Crystal, Symmetry, System, Theory, Remark, Result
tetragonal AlTaVO6, #102, -, r2SCAN+U, -, electric field gradient Vzz at Al 0.46 ×10²¹ V/m²; asymmetry parameter of the electric field gradient at Al 0.29; absolute value of eQV_zz/h at the aluminum nucleus 1.62 MHz; Al NQR frequency ν_NQR (highest line) 0.479 MHz; electric field gradient Vzz at Ta 15.5 ×10²¹ V/m²; asymmetry parameter of the electric field gradient at Ta 0.14
monoclinic Ba3Ag3Sn8, #12, -, r²SCAN, -, resistivity–mean free path product along the worst axis 81.7 ×10⁻¹⁶ Ω m²
tetragonal Sr3Mg2, #127, "Ca-for-Sr substitution (4-fold site), 1 in every 18 substituted", GGA-PBEsol, -, ΔE_sub 0.0 eV
orthorhombic CoRh5Pt6, #71, -, r²SCAN, -, enthalpy of formation 0.0 eV atom⁻¹
Sc3Zr, P-6m2, "(11-20) surface, 6.5 Å film", r²SCAN, -, surface energy 1.4 J/m^2
monoclinic LiAlAs2O7, #5, at a temperature of 600 K, r²SCAN, -, lattice thermal conductivity (kL) 2.7 W m-1 K-1; lattice thermal conductivity without isotope scattering 2.7 W m-1 K-1; κL at 100 nm grain size 2.4 W m-1 K-1; lattice component of thermal diffusivity 0.79 mm²/s; CV 3.41 MJ/(m³ K); heat-capacity-weighted mean anharmonic linewidth relative to frequency (%) 6.1
orthorhombic strontium imide, #62, Si-for-N substitution, r2SCAN with HSE06 band edges, further charges may be stable, luminescence band width at 300 K for capture of a hole by the defect with charge -1 0.48 eV
Y2ZrIr2In3, Amm2, -, r²SCAN, -, calculated fundamental gap including spin–orbit effects 0.00 eV
Zr5Si2Bi, I4/mcm, -, r²SCAN, -, avg. Bader charge (Zr) 1.08 e; avg. Bader charge (Si) -1.83 e; avg. Bader charge (Bi) -1.73 e
monoclinic Ag2ZrS3, #9, -, HSE, -, calculated band gap 1.5 eV
tetragonal HfCuIn2, #123, -, r²SCAN, -, interband imaginary permittivity ε″ at 0.5 eV 18; interband imaginary permittivity ε″ at 0.75 eV 19; interband imaginary permittivity ε″ at 1 eV 20; interband imaginary permittivity ε″ at 1.25 eV 18; interband imaginary permittivity ε″ at 1.5 eV 16; interband imaginary permittivity ε″ at 2 eV 24
tetragonal dihafnium nitride, #141, -, r²SCAN, -, resistivity–mean free path product along the worst axis 17.4 ×10⁻¹⁶ Ω m²
cubic TaN (100) on a NiSi (111) substrate, -, -, r2SCAN+rVV10, -, work of separation 2.83 J/m^2; closest atomic contact across the interface 1.94 Å
rhombohedral MgPt2Zn2Ga2, #166, "neutral H in an interstitial position, calculated in a cell of 28 atoms", r²SCAN, -, mean density of states in a window of roughly ±0.4 eV centred on EF 0.259 states/eV per atom
Xe (110) covered by Ba3SiO5 (112), -, -, r2SCAN+rVV10 with HSE06 band edges, -, valence band offset ΔEv (positive if lower in Xe) 4.31 eV; conduction band offset ΔEc (positive if lower in Xe) 2.28 eV
orthorhombic lithium dititanate, #37, (010) surface, r²SCAN, -, surface energy 0.3 J/m^2
orthorhombic La2CoPt, #38, -, r²SCAN, -, net magnetization 0.0 μB per atom
tetragonal LaRu2GeSi, #107, under biaxial strain of +1.5% in the (001) plane, PET-MAD-S 1.6 (machine-learned potential), -, E_strain 4.395 meV/atom; average in-plane stress (tensile positive) 2.676 GPa
cubic Cs2CuAmBr6, #225, -, r2SCAN+rVV10, -, reflectance (λ = 450 nm) 11 %; reflectance (λ = 550 nm) 10 %; reflectance (λ = 633 nm) 9 %; reflectance (λ = 650 nm) 9 %
monoclinic AgGa3As2Se2, #5, -, r²SCAN, -, mean atomic volume 24 Å³ per atom
Gd3WO6Cl3, P63/m, -, r²SCAN, -, avg. Bader charge (Gd) 2.21 e; avg. Bader charge (W) 3.08 e; avg. Bader charge (O) -1.25 e; avg. Bader charge (Cl) -0.74 e
orthorhombic HfRh5, #65, -, HSE, doubtful: it includes the strain energy of another functional's geometry, enthalpy of formation -0.6 eV atom⁻¹
LaCuP, Cmcm, -, r²SCAN, -, unit-cell parameter a 4.021 Å; lattice parameter b 6.965 Å; unit cell dimension c 8.562 Å; density ρ 6.466 g/cm^3; avg. NN distance rNN 2.600 Å; average nearest-neighbor distance around P (CN = 3) 2.322 Å
rhombohedral RbYO2, #166, F-for-O substitution, HSE, -, (1+/0) thermodynamic transition level above the valence band edge 5.12 eV; (1+/0) thermodynamic transition level below the conduction band edge 0.04 eV